double perovskite LiLa2SbO6 | r2SCAN meta-GGA | highest polar LO phonon frequency: 668 cm-1
Ba6Ni7F26 (space group Immm) | r²SCAN+U and HSE06 (remark: has imaginary modes) | highest polar LO phonon frequency: 512 cm-1
CaVSeO6 (space group P-31c) | r²SCAN and HSE06 | highest polar LO phonon frequency: 763 cm-1
KVP2S7 (space group C2) | r²SCAN and HSE06 | highest polar LO phonon frequency: 631 cm-1
Co(VO)2(PO4)2·4H2O (space group P-1) | r²SCAN+U and HSE06 | highest polar LO phonon frequency: 3598 cm-1
Rb3As (rubidium arsenide) (space group P63/mmc) | r²SCAN and r²SCAN+rVV10 | highest polar LO phonon frequency: 124 cm-1
As2Se5 (space group Fdd2) | r²SCAN and r²SCAN+rVV10 | highest polar LO phonon frequency: 301 cm-1
Ta2Pt3Se8 (space group Pbam) | r2SCAN meta-GGA | highest polar LO phonon frequency: 262 cm-1
BaCr2S4 (space group Pmmn) | r²SCAN and HSE06 | highest polar LO phonon frequency: 374 cm-1
Ag(AsF6)F (space group Pnma) | r²SCAN and HSE06 (remark: has imaginary modes) | highest polar LO phonon frequency: 755 cm-1
Sr2YBiO6 (space group P21/c) | r2SCAN meta-GGA | highest polar LO phonon frequency: 646 cm-1
hauerite (manganese disulfide) | r²SCAN and PBEsol+U | highest polar LO phonon frequency: 263 cm-1